First-principles data

orthorhombic Ag2GeSeS2 in Cmc21 | r2SCAN | unit-cell volume (Z = 4) 565.2 Å³
rocksalt NbC | PBE | unit-cell volume 91.00 Å³ | number of formula units Z 4
tetragonal YRhNiB2C in I-4m2 | PBEsol | unit-cell volume 135.2 Å³ | number of formula units Z 2 | volume per atom 11.27 Å³
tetragonal Mg6LaHf in P4/mmm | TPSS | unit-cell volume (Z = 1) 190.8 Å³
orthorhombic Cu5Fe in Cmmm | EAM (force field) | unit-cell volume 142.6 Å³ | number of atoms in the cell 12
rhombohedral Mg2SSe in R3m | MACE-MPA-0 (machine-learned potential) | unit-cell volume (hexagonal axes) 302.9 Å³ | number of atoms in the cell 12
orthorhombic KB3H8 in Cmcm | r2SCAN | unit-cell volume 464.6 Å³ | number of atoms in the cell 48
orthorhombic Mn3N in Pmma | r2SCAN | unit-cell volume 194.9 Å³ | number of formula units Z 4 | volume per atom 12.18 Å³
Heusler ScPd2Al in Fm-3m | PBEsol | unit-cell volume 250.6 Å³ | number of formula units Z 4
rhombohedral Ca3Cd3CoO8 in R-3m | r²SCAN+U | unit-cell volume (hexagonal axes, 45 atoms) 601.6 Å³
Mn3Fe5 in Im-3m | MEAM (force field) | unit-cell volume (16 atoms) 191.0 Å³
monoclinic SrMn3O4 in C2/m | r²SCAN+U | unit-cell volume (Z = 4) 395.5 Å³
orthorhombic ScIn2N3 in Immm | PET-MAD-S 1.6 (machine-learned potential) | unit-cell volume (Z = 2) 145.5 Å³
hexagonal Ca3Ag3P2As in P-6 | PBEsol | unit-cell volume 177.1 Å³ | number of atoms in the cell 9 | volume per atom 19.68 Å³
orthorhombic MgPdV2O6 in Amm2 | r²SCAN+U | unit-cell volume 295.4 Å³ | number of formula units Z 2
rhombohedral In4BP2Sb3 in R3m | PBEsol | unit-cell volume (hexagonal axes, Z = 3) 821.3 Å³ | volume per atom 27.38 Å³
NaCaCO3F in P-6m2 | r2SCAN | unit-cell volume 93.40 Å³ | number of atoms in the cell 7
tetragonal LuZr2N3 in I4/mmm | MACE-MPA-0 (machine-learned potential) | unit-cell volume 149.2 Å³ | number of formula units Z 2
rhombohedral CdLaAg2 in R-3m | r2SCAN | unit-cell volume (hexagonal axes) 285.4 Å³ | number of atoms in the cell 12
rhombohedral Mn2FeMoO6 in R3 | PBEsol (remark: doubtful) | unit-cell volume (hexagonal axes, 30 atoms) 299.8 Å³ | volume per atom 9.992 Å³
Cs3Cd2I2Br5 in I4/mmm | r²SCAN+rVV10 | unit-cell volume 899.0 Å³ | number of formula units Z 2
rhombohedral Ba2MgC6O6N6 in R-3 | r2SCAN | unit-cell volume (hexagonal axes, 63 atoms) 717.6 Å³
Sb2S3 in C2 | r²SCAN+rVV10 | unit-cell volume (Z = 4) 520.0 Å³ | volume per atom 26.00 Å³
rhombohedral Ba3MnO4 in R-3c | r²SCAN+rVV10 | unit-cell volume (hexagonal axes, Z = 6) 895.2 Å³
triclinic Ag2CdZn3Ga2S8 in P1 | SevenNet-l3i5+D3(BJ) (machine-learned potential) | unit-cell volume 337.1 Å³ | number of atoms in the cell 16 | volume per atom 21.07 Å³
orthorhombic Pb2HfTiO6 in Amm2 | PBEsol | unit-cell volume (20 atoms) 266.4 Å³ | volume per atom 13.32 Å³
V6GaPd in Pm-3 | r2SCAN | unit-cell volume (Z = 1) 108.7 Å³ | volume per atom 13.58 Å³
rhombohedral IrRh in R-3m | LDA | unit-cell volume (hexagonal axes) 81.24 Å³ | number of formula units Z 3
monoclinic Cu2HgSiTe3S in Pc | HSE06 | unit-cell volume (16 atoms) 416.9 Å³ | volume per atom 26.06 Å³
orthorhombic VOF3 in Aem2 | MACE-MPA-0+D3(BJ) (machine-learned potential) | unit-cell volume (Z = 4) 275.2 Å³
tetragonal ZnCdSe2 in P-4m2 | HSE06 | unit-cell volume 207.6 Å³ | number of atoms in the cell 8
trigonal AlGaN2 in P3m1 | MACE-MPA-0+D3(BJ) (machine-learned potential) | unit-cell volume 43.82 Å³ | number of formula units Z 1